Simulation summary

We ran r2SCAN on Al₄C₂SSe (space group I4̄, tetragonal) and found that its largest longitudinal piezoelectric stress constant is 0.14 C m⁻², its longitudinal piezoelectric d constant maximised over direction is 0.8 pC/N, its maximum shear piezoelectric coefficient d is 2.4 pC/N, its abs(d_h) is 0.0 pC/N, its max. longitudinal piezo voltage constant g is 8.3 mV m/N and its square of the maximum thickness-mode electromechanical coupling factor is 0.1 %.

We ran r²SCAN+rVV10 and r²SCAN on sulvanite Cu₃NbTe₄ and found that its largest longitudinal piezoelectric stress constant is 0.11 C m⁻², its longitudinal piezoelectric d constant maximised over direction is 2.2 pC/N, its maximum shear piezoelectric coefficient d is 3.9 pC/N, its abs(d_h) is 0.0 pC/N, its max. longitudinal piezo voltage constant g is 25.8 mV m/N and its square of the maximum thickness-mode electromechanical coupling factor is 0.2 %.

We ran r2SCAN on SrGe3S4 (space group Pm) and found that its largest longitudinal piezoelectric stress constant is 0.56 C m⁻², its longitudinal piezoelectric d constant maximised over direction is 10.5 pC/N, its maximum shear piezoelectric coefficient d is 37.2 pC/N, its abs(d_h) is 7.5 pC/N, its max. longitudinal piezo voltage constant g is 52.0 mV m/N and its square of the maximum thickness-mode electromechanical coupling factor is 1.6 %.

When Gd3CdAlS7 (space group P63) is calculated with r²SCAN and HSE06, the largest longitudinal piezoelectric stress constant is 1.04 C m⁻², the longitudinal piezoelectric d constant maximised over direction is 13.6 pC/N, the maximum shear piezoelectric coefficient d is 12.9 pC/N, the abs(d_h) is 8.0 pC/N, the max. longitudinal piezo voltage constant g is 83.4 mV m/N and the square of the maximum thickness-mode electromechanical coupling factor is 7.1 %.